When Ba₂CoPdN (space group P4/mmm) is calculated with r²SCAN, the cell volume V (5 atoms) is 116.4 Å³ and the volume per atom is 23.29 Å³.
When monoclinic HfO₂ is calculated with PBE, the cell volume V is 142.0 Å³ and the number of formula units Z is 4.
We ran MACE-MPA-0 (machine-learned potential) on ordered Sn₀.₂₅Si₀.₅Ge₀.₂₅O₂ (space group P1̄) and found that its cell volume V is 113.9 Å³, its number of atoms in the cell is 12 and its volume per atom is 9.493 Å³.
When W₃VS₆Se₂ (space group P3m1) is calculated with r2SCAN+D3(BJ)-ATM, the cell volume V (Z = 1) is 224.3 Å³ and the volume per atom is 18.69 Å³.
We ran PET-OMat-S (machine-learned potential) on Nb₆Mo₅Ge (space group Immm) and found that its cell volume V (Z = 2) is 406.7 Å³ and its volume per atom is 16.95 Å³.
We ran rigid-ion Morse (force field) on GeTiO₄ (space group Cmmm) and found that its cell volume V (12 atoms) is 119.1 Å³.
We ran PBEsol on WNb₆Pd (space group I4/mmm) and found that its cell volume V (16 atoms) is 270.9 Å³.
When Cu₆AlSn (space group Pmm2) is calculated with PET-MAD-S 1.6 (machine-learned potential), the cell volume V (8 atoms) is 104.3 Å³.